Calculated properties

At the r2SCAN+rVV10 level, monoclinic C14H10N2O (P21) shows a hull distance of 236 meV/atom, an atomisation energy per atom of 5.34 eV/atom and a D_calc of 1.37 g cm⁻³. At the r2SCAN meta-GGA level, trigonal K3YV2O8 (P-3m1) shows a hull distance of 6 meV/atom, an atomisation energy per atom of 5.57 eV/atom and a D_calc of 3.17 g cm⁻³. At the r2SCAN+U level, tetragonal Mn2GaO4 (P4122) shows a hull distance of 20 meV/atom and a D_calc of 5.25 g cm⁻³. According to r2SCAN+rVV10, monoclinic C4H11BBrF4N (P21/m) has a hull distance of 107 meV/atom, an atomisation energy per atom of 4.18 eV/atom and a D_calc of 2.02 g cm⁻³. At the r2SCAN+U level, Tl2YNpCl8 (P2/m) shows a hull distance of 83 meV/atom and a D_calc of 4.17 g cm⁻³. At the r2SCAN+rVV10 level, Tl2BaPuCl8 (P2/m) shows a hull distance of 57 meV/atom, an atomisation energy per atom of 3.79 eV/atom, a D_calc of 4.97 g cm⁻³ and a formation enthalpy with spin-orbit coupling of -2.005 eV/atom. At the r2SCAN meta-GGA level, rhombohedral Li3PuSe3 (R-3) shows a hull distance of 16 meV/atom, an atomisation energy per atom of 3.82 eV/atom, a D_calc of 5.16 g cm⁻³ and a formation enthalpy with spin-orbit coupling of -1.587 eV/atom. According to r2SCAN meta-GGA, BeAl2Se4 (I-4) has a hull distance of 0.0 meV/atom, an atomisation energy per atom of 4.01 eV/atom and a D_calc of 4.01 g cm⁻³. According to r2SCAN meta-GGA, trigonal NaGaPH (P3m1) has a hull distance of 16 meV/atom, an atomisation energy per atom of 2.86 eV/atom and a D_calc of 3.00 g cm⁻³. At the r2SCAN+rVV10 level, FrCeAgTe3 (P21/m) shows a hull distance of 38 meV/atom, a D_calc of 6.14 g cm⁻³ and a formation enthalpy with spin-orbit coupling of -1.113 eV/atom. At the r2SCAN+rVV10 level, C26H24Cl6N2O2Pt (P-1) shows a hull distance of 146 meV/atom, an atomisation energy per atom of 4.93 eV/atom, a D_calc of 2.03 g cm⁻³ and a formation enthalpy with spin-orbit coupling of -0.241 eV/atom. As measured, Tl6SBr4 (P4/mnc) has a formation enthalpy of -791.3 kJ/mol (298 K, EMF). According to r2SCAN+rVV10, tetragonal Tl6SBr4 (P4/mnc) has a hull distance of 0.0 meV/atom, an atomisation energy per atom of 2.92 eV/atom, a D_calc of 7.55 g cm⁻³ and a formation enthalpy with spin-orbit coupling of -0.740 eV/atom. According to r2SCAN+rVV10, orthorhombic RaPbSe2 (Pmm2) has a hull distance of 51 meV/atom, an atomisation energy per atom of 3.95 eV/atom, a D_calc of 6.97 g cm⁻³ and a formation enthalpy with spin-orbit coupling of -1.364 eV/atom. At the r2SCAN meta-GGA level, monoclinic CuZrS3 (P21/m) shows a hull distance of 83 meV/atom, an atomisation energy per atom of 4.80 eV/atom and a D_calc of 4.73 g cm⁻³. According to r2SCAN+rVV10, cubic Rb2HgTe (Fm-3m) has a hull distance of 6 meV/atom, an atomisation energy per atom of 2.12 eV/atom, a D_calc of 5.39 g cm⁻³ and a formation enthalpy with spin-orbit coupling of -0.878 eV/atom. According to r2SCAN meta-GGA, rhombohedral Cd3IO6 (R-3) has a hull distance of 19 meV/atom, an atomisation energy per atom of 3.07 eV/atom, a D_calc of 6.58 g cm⁻³ and a formation enthalpy with spin-orbit coupling of -0.908 eV/atom. According to r2SCAN meta-GGA, trigonal ScTiSbO6 (P-31c) has a hull distance of 58 meV/atom, an atomisation energy per atom of 5.90 eV/atom, a D_calc of 5.02 g cm⁻³ and a formation enthalpy with spin-orbit coupling of -2.750 eV/atom. At the r2SCAN meta-GGA level, monoclinic Ba2TlPb (P21/m) shows a hull distance of 0.0 meV/atom, an atomisation energy per atom of 2.92 eV/atom, a D_calc of 6.81 g cm⁻³ and a formation enthalpy with spin-orbit coupling of -0.717 eV/atom. Measurements on Pb(IO3)2 (phase not stated) find a density of 6.5 g/cm³ and a formation enthalpy of -118.4 kcal/mol (298 K). At the r2SCAN meta-GGA level, monoclinic Pb(IO3)2 (P21/c) shows a hull distance of 0.0 meV/atom, an atomisation energy per atom of 3.09 eV/atom, a D_calc of 6.29 g cm⁻³ and a formation enthalpy with spin-orbit coupling of -0.545 eV/atom. According to r2SCAN+rVV10, La3SeI7 (P3m1) has a hull distance of 94 meV/atom, an atomisation energy per atom of 4.09 eV/atom, a D_calc of 4.66 g cm⁻³ and a formation enthalpy with spin-orbit coupling of -1.754 eV/atom. At the r2SCAN+rVV10 level, orthorhombic Fr2PdAs2 (Cmcm) shows a hull distance of 0.0 meV/atom, a D_calc of 6.73 g cm⁻³ and a formation enthalpy with spin-orbit coupling of -0.608 eV/atom. Measurements on PbSe (Fm-3m) find a cohesive energy of 523 kJ/mol (heats of formation). Measurements on PbSe (clausthalite, Fm-3m) find a formation enthalpy of -24.6 kcal/mol. Measurements on PbSe (rock-salt, Fm-3m) find a density of 8.27 g/cm³. At the r2SCAN+rVV10 level, orthorhombic PbSe (Cmcm) shows a hull distance of 35 meV/atom, an atomisation energy per atom of 3.54 eV/atom, a D_calc of 8.36 g cm⁻³ and a formation enthalpy with spin-orbit coupling of -0.537 eV/atom. According to r2SCAN+U+rVV10, trigonal RbNiIrCl6 (P312) has a hull distance of 34 meV/atom, a D_calc of 3.79 g cm⁻³ and a formation enthalpy with spin-orbit coupling of -1.146 eV/atom. According to r2SCAN+rVV10, In4SnSe7 (Pmn21) has a hull distance of 32 meV/atom, an atomisation energy per atom of 3.36 eV/atom, a D_calc of 5.12 g cm⁻³ and a formation enthalpy with spin-orbit coupling of -0.607 eV/atom.